{"formula": "Ta4Pt4Si3Ge", "sg": "Pm, no. 6", "xc": "SevenNet-0 (machine-learned potential)", "unit-cell volume [Å³]": 187.7, "number of formula units Z": 1}
{"formula": "Sn5Si3", "sg": "P-4m2", "xc": "MACE-MPA-0 (machine-learned potential)", "cell volume V [Å³]": 232.2, "number of formula units Z": 1}
{"formula": "CsMgZnBO3Br2", "sg": "R3", "xc": "mBEEF", "conventional cell volume (hexagonal axes) [Å³]": 691.2, "number of formula units Z": 3}
{"formula": "Sc3In2GaN6", "sg": "P3m1", "xc": "DFT (PBE)", "unit cell volume [Å³]": 174.0, "number of atoms in the cell": 12, "volume per atom [Å³]": 14.50}
{"formula": "ZrS2", "sg": "R-3m", "xc": "r2SCAN+rVV10", "volume of the conventional unit cell (hexagonal axes, Z = 3) [Å³]": 210.4, "volume per atom [Å³]": 23.38}
{"formula": "Fe3CoSi4", "sg": "R3", "xc": "MACE-MPA-0 (machine-learned potential)", "unit cell volume (hexagonal axes, 24 atoms) [Å³]": 256.0}
{"formula": "PdNi7Ge4Si4", "sg": "Pm, no. 6", "xc": "r2SCAN meta-GGA", "volume of the unit cell (Z = 1) [Å³]": 207.5, "volume per atom [Å³]": 12.97}
{"formula": "MnFe2Ni3", "sg": "P2/m, no. 10", "xc": "PET-OMat-S (machine-learned potential)", "unit cell volume [Å³]": 68.46, "number of formula units Z": 1, "volume per atom [Å³]": 11.41}
{"formula": "K2O2", "sg": "P-62m, no. 189", "xc": "r2SCAN+rVV10", "volume of the unit cell (12 atoms) [Å³]": 210.1}
{"formula": "NaCdP", "sg": "Pnma", "xc": "HSE06 hybrid DFT", "unit cell volume [Å³]": 251.6, "number of atoms in the cell": 12}
{"formula": "C7H4Br2O", "sg": "P21", "xc": "rVV10", "cell volume V (28 atoms) [Å³]": 364.6, "volume per atom [Å³]": 13.02}
{"formula": "PtGa", "sg": "Pm-3m, no. 221", "xc": "vdW-DF3-opt2", "unit cell volume (2 atoms) [Å³]": 29.99}
{"formula": "NaTaN2", "sg": "R-3m, no. 166", "xc": "DFT (PBEsol)", "unit-cell volume (hexagonal axes, Z = 3) [Å³]": 141.8, "volume per atom [Å³]": 11.82}
{"formula": "C6H26N4O10S2", "sg": "P-1, no. 2", "xc": "r2SCAN+rVV10", "unit cell volume (48 atoms) [Å³]": 385.0}
{"formula": "SrOs2O6", "sg": "P-31m", "xc": "SevenNet-l3i5 (machine-learned potential)", "cell volume V (Z = 1) [Å³]": 129.5}
{"formula": "Ca3Pb", "sg": "Pm-3m, no. 221", "xc": "r2SCAN meta-GGA", "volume of the unit cell [Å³]": 128.0, "number of atoms in the cell": 4}
{"formula": "La2TiIr3P4", "sg": "P-4m2", "xc": "r2SCAN meta-GGA", "unit cell volume [Å³]": 175.4, "number of atoms in the cell": 10}
{"formula": "B2 CoAl", "sg": "Pm-3m, no. 221", "xc": "SevenNet-l3i5 (machine-learned potential)", "unit cell volume (Z = 1) [Å³]": 23.26, "volume per atom [Å³]": 11.63}
{"formula": "SrO", "sg": "P4/nmm, no. 129", "xc": "r2SCAN+rVV10", "cell volume V (Z = 2) [Å³]": 65.00, "volume per atom [Å³]": 16.25}
{"formula": "GeTiO3", "sg": "Amm2, no. 38", "xc": "DFT (PBE)", "unit-cell volume [Å³]": 126.3, "number of formula units Z": 2}
{"formula": "LiGa2BrCl6", "sg": "P1", "xc": "r2SCAN+rVV10", "unit cell volume (10 atoms) [Å³]": 261.8}
{"formula": "SrLaRh", "sg": "Pnma, no. 62", "xc": "DFT (PBE)", "conventional cell volume (Z = 4) [Å³]": 361.7, "volume per atom [Å³]": 30.14}
{"formula": "Cs4Si5", "sg": "I4", "xc": "r2SCAN meta-GGA", "cell volume [Å³]": 718.6, "number of atoms in the cell": 18}
{"formula": "SrLa4Ag5", "sg": "P4/mmm", "xc": "PET-MAD-S 1.6 (machine-learned potential)", "unit-cell volume (Z = 1) [Å³]": 278.3}